Calculated properties

r2SCAN gives Ca₄Ag₂AuIn [R3̄m] a ħω_p (intraband, unscreened) of 3.58 eV, a lowest of the three principal unscreened plasma energies of 3.47 eV, a first (lowest) plasmon energy of 10.56 eV, a plasmonic figure of merit −ε′/ε″ at 633 nm of 1.5, an opaque-surface solar absorptance α_sol of 30 % and a luminous transmittance of a 10 nm thick film of 61 %.
r2SCAN predicts that AgIn₇ [Fm3̄m] has a ħω_p (intraband, unscreened) of 8.82 eV, a first (lowest) plasmon energy of 11.06 eV, a plasmonic figure of merit −ε′/ε″ at 633 nm of 2.8, an opaque-surface solar absorptance α_sol of 10 %, a luminous transmittance of a 10 nm thick film of 15 % and an average interband dielectric loss factor ε″ over the 800–2500 nm band of 69.
r2SCAN gives Mg₈Pt₂Ge [Immm] a ħω_p (intraband, unscreened) of 4.96 eV, a lowest of the three principal unscreened plasma energies of 4.50 eV, a first (lowest) plasmon energy of 13.17 eV, a plasmonic figure of merit −ε′/ε″ at 633 nm of 0.27, an opaque-surface solar absorptance α_sol of 35 % and a luminous transmittance of a 10 nm thick film of 24 %.
r2SCAN predicts that CeTiGe [P4/nmm] has a ħω_p (intraband, unscreened) of 2.47 eV, a first (lowest) plasmon energy of 14.64 eV, an opaque-surface solar absorptance α_sol of 52 %, a luminous transmittance of a 10 nm thick film of 26 %, a hyperbolic window width of 0.00 eV and an average interband dielectric loss factor ε″ over the 800–2500 nm band of 21.
r2SCAN predicts that CaCu5Al2 [Immm] has a ħω_p (intraband, unscreened) of 6.35 eV, a lowest of the three principal unscreened plasma energies of 5.53 eV, a first (lowest) plasmon energy of 12.77 eV, a plasmonic figure of merit −ε′/ε″ at 633 nm of 2.7, an opaque-surface solar absorptance α_sol of 20 % and a luminous transmittance of a 10 nm thick film of 43 %.
r2SCAN gives La₃Co₂Sn₇ [Cmmm] a ħω_p (intraband, unscreened) of 3.07 eV, a lowest of the three principal unscreened plasma energies of 1.96 eV, a first (lowest) plasmon energy of 14.06 eV, an opaque-surface solar absorptance α_sol of 44 %, a luminous transmittance of a 10 nm thick film of 21 % and a hyperbolic window width of 0.00 eV.
r²SCAN+rVV10 gives SrAgCl₄ [Pmmn] a ħω_p (intraband, unscreened) of 2.28 eV, a lowest of the three principal unscreened plasma energies of 0.21 eV, a first (lowest) plasmon energy of 2.41 eV, an interband absorption edge of 0.45 eV, a width of the transparency window above the plasmon of 3.22 eV and an opaque-surface solar absorptance α_sol of 73 %.
r²SCAN+rVV10 gives Ca₂LaScSe₄ [P2/m] a ħω_p (intraband, unscreened) of 3.70 eV, a lowest of the three principal unscreened plasma energies of 3.05 eV, a first (lowest) plasmon energy of 11.20 eV, an opaque-surface solar absorptance α_sol of 64 %, a luminous transmittance of a 10 nm thick film of 80 % and a hyperbolic window width of 0.00 eV.
r2SCAN gives Ta₂V₂C₃ [C2/m] a ħω_p (intraband, unscreened) of 4.20 eV, a lowest of the three principal unscreened plasma energies of 3.69 eV, a first (lowest) plasmon energy of 23.76 eV, an opaque-surface solar absorptance α_sol of 45 %, a luminous transmittance of a 10 nm thick film of 23 % and a hyperbolic window width of 0.00 eV.
r2SCAN predicts that Y₂Ni₂Ag₃ [Cmmm] has a ħω_p (intraband, unscreened) of 3.82 eV, a lowest of the three principal unscreened plasma energies of 3.62 eV, a first (lowest) plasmon energy of 9.77 eV, a plasmonic figure of merit −ε′/ε″ at 633 nm of 0.24, an opaque-surface solar absorptance α_sol of 40 % and a luminous transmittance of a 10 nm thick film of 26 %.
r2SCAN gives MnNiPtAl [F4̄3m] a ħω_p (intraband, unscreened) of 6.72 eV, a first (lowest) plasmon energy of 17.41 eV, a plasmonic figure of merit −ε′/ε″ at 633 nm of 0.12, an opaque-surface solar absorptance α_sol of 39 %, a luminous transmittance of a 10 nm thick film of 38 % and an average interband dielectric loss factor ε″ over the 800–2500 nm band of 11.
r2SCAN gives W₂OsB₂ [Pnnm] a ħω_p (intraband, unscreened) of 3.75 eV, a lowest of the three principal unscreened plasma energies of 3.16 eV, a plasmonic figure of merit −ε′/ε″ at 633 nm of 0.03, an opaque-surface solar absorptance α_sol of 37 %, a luminous transmittance of a 10 nm thick film of 17 % and a hyperbolic window width of 0.00 eV.
r2SCAN gives Pt₃In₂Ge [Cmcm] a ħω_p (intraband, unscreened) of 5.55 eV, a lowest of the three principal unscreened plasma energies of 4.67 eV, a first (lowest) plasmon energy of 12.37 eV, a plasmonic figure of merit −ε′/ε″ at 633 nm of 0.39 and an opaque-surface solar absorptance α_sol of 37 %.
r2SCAN predicts that Zr₆BiSb [Pm3̄] has a ħω_p (intraband, unscreened) of 4.04 eV, a first (lowest) plasmon energy of 17.20 eV, a plasmonic figure of merit −ε′/ε″ at 633 nm of 0.11, an opaque-surface solar absorptance α_sol of 40 %, a luminous transmittance of a 10 nm thick film of 25 % and an average interband dielectric loss factor ε″ over the 800–2500 nm band of 37.
r2SCAN predicts that YScAg₂ [Fm3̄m] has a ħω_p (intraband, unscreened) of 4.85 eV, a first (lowest) plasmon energy of 11.38 eV, a plasmonic figure of merit −ε′/ε″ at 633 nm of 0.63, an opaque-surface solar absorptance α_sol of 39 %, a luminous transmittance of a 10 nm thick film of 53 % and an average interband dielectric loss factor ε″ over the 800–2500 nm band of 26.
r2SCAN predicts that Sc₆FeAs₂ [P6̄2m] has a ħω_p (intraband, unscreened) of 1.85 eV, a lowest of the three principal unscreened plasma energies of 1.72 eV, a first (lowest) plasmon energy of 15.84 eV, an opaque-surface solar absorptance α_sol of 51 %, a luminous transmittance of a 10 nm thick film of 35 % and a hyperbolic window width of 0.00 eV.